Computed values

Calculations on Ba2Cu2BiAs [P-6m2] (P-6m2 order with 0% unlike pairs) with LDA yield a density of states within about 0.4 eV of the Fermi level of 0.249 states/eV per atom.
With r2SCAN, we obtain for La₂ZrCo₉ [R-3m, no. 166] a resistivity times mean free path along worst axis of 17.8 ×10⁻¹⁶ Ω m² and a spin polarisation of current of 52 %.
With r²SCAN+U, we obtain for ScVF₆ [Fm-3m, no. 225] (remark: has imaginary modes; without LO-TO splitting) a highest zone-center phonon of 662 cm-1.
With r²SCAN+rVV10, we obtain for Cs₃CaSn₂Br₉ [P-3m1, no. 164] an energy above hull of 18 meV/atom, a cohesive energy of 3.29 eV/atom, a density of 4.06 g/cm³ and a formation energy with spin-orbit coupling of -1.631 eV/atom.
Calculations on In3Te [R-3m] with r²SCAN+rVV10 yield a colour CIELAB (L*) of 87, a colour CIELAB (a*) of -1, a colour CIELAB (b*) of 0.00 and a colour CIELAB (C*) of 1.
With r²SCAN+rVV10, we obtain for Nb (110) (Im-3m) on a FeAs₂ (101) (Pnnm) substrate (remark: this method failed a lab check: work of separation) a work of separation of 3.98 J/m².
With PET-OMat-S (machine-learned potential), we obtain for Cs2Rb2NaAg3S4 [Fmm2] a lowest optical phonon at the zone centre (negative if imaginary) of 30.73 cm⁻¹.
With r2SCAN, we obtain for PdAuGe₂ [P-3m1, no. 164] a width of hyperbolic range of 0.00 eV and a mean interband ε2 from 800 to 2500 nm of 42.
Calculations on Y₆CoIn₂ [Fm-3m, no. 225] with r2SCAN yield an electrons outside the atoms per formula unit of 0.20.
With r²SCAN+rVV10, we obtain for Gd₃CI₃ [P2₁/m, no. 11] a volume of 29 Å³/atom.
Calculations on La₂ZnO₄ [I4/mmm, no. 139] with BEEF-vdW yield an elastic Debye temperature of 383.5 K.
With r2SCAN, we obtain for Na3Li2NpO6 [C2/m] a field gradient Vzz (Li) of 0.034 ×10²¹ V/m², a field gradient's asymmetry (Li) of 0.89, a quadrupole coupling size (Li) of 0.032 MHz, a highest NQR line (Li) of 0.018 MHz, a field gradient Vzz (Np) of 14.5 ×10²¹ V/m² and a field gradient's asymmetry (Np) of 0.48.
Calculations on NiRh4Pt4 [I4/mmm] with r2SCAN yield a field gradient Vzz (Ni) of 3.59 ×10²¹ V/m², a field gradient's asymmetry (Ni) of 0.00, a quadrupole coupling size (Ni) of 14.1 MHz, a highest NQR line (Ni) of 7.03 MHz and a field gradient's asymmetry (Rh) of 0.46.
With r²SCAN+DMFT at 600 K with a fixed double counting, paramagnetic, from the conductivity under 0.5 eV, we obtain for Mn₃Fe [Pmmm, no. 47] a plasma energy of the conductivity under 0.5 eV by DMFT of 4.67 eV.
With r2SCAN, we obtain for a neutral missing Mo atom in CaMo₆S₈ [R-3, no. 148] (under molybdenum-rich conditions) a unrelaxed formation energy of 2.95 eV and a change of net moment of 0.0 μB.
With r2SCAN, we obtain for Sc₂MgO [R3m, no. 160] a resistivity times mean free path along worst axis of 71.7 ×10⁻¹⁶ Ω m².
Calculations on fluorite-type PtSn₂ with r2SCAN yield a states at the Fermi level per eV per atom of its element (Pt 5d) of 0.22, a states at the Fermi level per eV per atom of its element (Sn 5s) of 0.11 and a states at the Fermi level per eV per atom of its element (Sn 5p) of 0.21.
With r²SCAN+rVV10, we obtain for CsPbLaO3 [P21/m] a calculated least direct gap with spin-orbit coupling of 3.00 eV.
With r²SCAN+rVV10, we obtain for TlCuZrTe₂S [Cmcm, no. 63] a band centre from the Fermi level (filled shells, Zr 4d) of -3.29 eV, an electrons per atom (filled shells, Te 5s) of 1.7, a band centre from the Fermi level (filled shells, Te 5s) of -11.46 eV, an electrons per atom (filled shells, Te 5p) of 4.4, a band centre from the Fermi level (filled shells, Te 5p) of -2.88 eV and an electrons per atom (filled shells, S 3p) of 4.8.
With HSE06, we obtain for AgCu₂AlSe₄ [I-42m, no. 121] a calculated band gap of 0.0 eV.
Calculations on Rh₄Si₃P [Pm, no. 6] with r2SCAN yield a reflectance (450 nm) of 48 %, a reflectance (550 nm) of 47 %, a reflectance (633 nm) of 45 % and a reflectance (650 nm) of 45 %.
With r2SCAN, we obtain for Sc₂NiAgC [P4/mmm, no. 123] (remark: metallic, and in good metals electrons carry most of the heat) a bulk over shear modulus of 1.99, a longitudinal sound speed of 6.06 km/s, a transverse sound speed of 3.32 km/s, a mean sound speed of 3.70 km/s, a Debye temperature of 443 K and a minimum lattice thermal conductivity of 1.1 W/(m K).
With r²SCAN+rVV10, we obtain for InGaP₂ (100) (P-4m2) [zincblende (110)] on an AgCoO₂ (10-10) (P6₃/mmc) substrate a work of separation of 1.10 J/m², a shortest distance across of 1.93 Å and an interface dipole of 0.0601 eV.
Calculations on electrons in the conduction band of SrAl₂Si₂O₈ [P-3c1, no. 165] with r²SCAN + SOC yield a Seebeck coefficient at 300 K (doping 1e+18 per cm³) of -398 μV/K, a Seebeck coefficient at 300 K (doping 1e+19 per cm³) of -208 μV/K and a Seebeck coefficient at 300 K (doping 1e+20 per cm³) of -70 μV/K.
Calculations on Mg₃Y₃CuSi₂ [P-62m, no. 189] with r2SCAN yield a lattice constant a of 7.190 Å, a lattice constant c of 4.265 Å, a density of 3.994 g/cm³, a mean distance to the nearest neighbour of 2.837 Å and a shortest distance between two atoms of 2.754 Å.
Calculations on Sc₄GaAlO [Cmcm, no. 63] with r2SCAN yield a plasmonic quality −ε1/ε2 at 633 nm of 0.06, a sunlight absorbed by an opaque piece of 46 %, a daylight through a 10 nm film of 33 %, a width of hyperbolic range of 0.00 eV and a mean interband ε2 from 800 to 2500 nm of 34.
Calculations on a disordered solid solution of La₂Sn₀.₂Zr₁.₈O₇ [Fd-3m, no. 227] with r2SCAN yield a formation energy of -3.7 eV/atom.
With r2SCAN, we obtain for TiWB [Cmcm, no. 63] an absorption of a small sphere in water (400 to 700 nm) of 11 μm²/μm³ and an absorption of a small sphere in water (700 to 1350 nm) of 5.0 μm²/μm³.
With r2SCAN, we obtain for BaMg₂P₂O₈ [P-3, no. 147] a calculated smallest direct gap of 5.501 eV.
Calculations on hcp Au [P63/mmc] (-1% uniaxial strain along [11-20]) with HSE12s yield a density of states within about 0.2 eV of the Fermi level of 0.257 states/eV per atom and a mean Fermi velocity of 14.67 10⁵ m/s.
With r2SCAN, we obtain for NiPt5 [C2/m] a states at the Fermi level of 1.05 per eV per atom.
With r2SCAN, we obtain for Ag3Al [Pmm2] an electron-phonon coupling constant λ of 0.318 and an electrons' mean free path at 300 K of 17.67 nm.